{"formula": "Sr3Cd8Ge4", "sg": "I4/mmm", "case": "(101) surface, ending in half a plane of Sr over Cd and Cd", "xc": "DFT-r2SCAN", "work function [eV]": 3.38}
{"formula": "α-MnB2O4", "xc": "r2SCAN+U", "electron density of states mass [m_e]": 4.6, "effective density of conduction states at 300 K [per cm³]": 2.5e+20, "distance to the next conduction band of its spin [eV]": 0.01, "hole mass [m_e]": 9.2, "hole density of states mass [m_e]": 7.6, "effective density of valence states at 300 K [per cm³]": 5.3e+20}
{"formula": "ThCu4Au", "sg": "F-43m", "xc": "DFT-r2SCAN", "calculated band gap [eV]": 0.00}
{"formula": "Pb2OClF (111)/CaCd2As2 (0001) heterostructure", "xc": "r2SCAN+rVV10 with HSE06 band edges", "valence offset (film less substrate) [eV]": -2.53, "conduction offset (film less substrate) [eV]": -0.0954}
{"formula": "BaPdGeSi2", "sg": "I4mm", "xc": "SevenNet-l3i5 (machine-learned potential)", "shear modulus (Hill average) [GPa]": 22.61, "Young's modulus (Hill average) [GPa]": 61.22, "elastic constant C11 [GPa]": 105.5, "elastic constant C12 [GPa]": 55.08, "elastic constant C13 [GPa]": 54.32, "elastic constant C33 [GPa]": 90.71}
{"formula": "Zr2Sb", "sg": "I4/mmm", "xc": "DFT-r2SCAN", "resistivity at 300 K (a) [μΩ cm]": 30, "resistivity at 300 K (c) [μΩ cm]": 68}
{"formula": "Cd4OSe3", "sg": "P-43m", "xc": "DFT-r2SCAN", "density [g/cm³]": 5.81, "energy above competing phases [meV/atom]": 89, "cohesive energy [eV/atom]": 2.64}
{"formula": "cubic Sc2O3", "sg": "Ia-3", "case": "H_i", "xc": "DFT-HSE06", "net spin moment (charge +1) [μB]": 0, "net spin moment (charge -1) [μB]": 0}
{"formula": "W2SeTe3", "sg": "Pmc2_1", "case": "nanosheet, 2-layer", "xc": "rVV10", "remark": "doubtful", "surface electron affinity [eV]": 3.69}
{"formula": "LiZn2AlSe4", "sg": "I-42m", "xc": "DFT-r2SCAN", "remark": "without LO-TO splitting", "highest zone-center phonon [cm-1]": 370}
{"formula": "SrLa2Ta2N6", "sg": "I4/mmm", "xc": "HSE06+SOC", "undoped conductivity over relaxation time (a, 600 K) [×10¹⁸ per Ω m s]": 0.0045, "undoped conductivity over relaxation time (a, 900 K) [×10¹⁸ per Ω m s]": 0.11}
{"formula": "Bi4MnTe7", "sg": "C2/m", "xc": "r2SCAN+rVV10", "bulk modulus [GPa]": 32}
{"formula": "BiMgPtO6", "sg": "P4_2nm", "xc": "DFT-r2SCAN", "largest spin moment within a sphere [μB]": 0.27, "best other order less best altermagnet [meV per magnetic atom]": -22}
{"formula": "film of BP (100) on CdTe (100), fit 2", "xc": "r2SCAN+rVV10", "work of separation [J/m²]": 1.66, "shortest distance across [Å]": 2.24, "interface dipole [eV]": 0.542}
{"formula": "YCo4Al", "sg": "F-43m", "xc": "DFT-r2SCAN", "states at the Fermi level [per eV per atom]": 1.12}
{"formula": "Ca3MgIn4(110) surface", "sg": "P4/mmm", "case": "5.3 Å thick film", "xc": "DFT-r2SCAN", "remark": "doubtful: the cells may differ in a second way, such as a distortion that only some of them made, so their differences needn't come from the stated change", "work function [eV]": 3.11}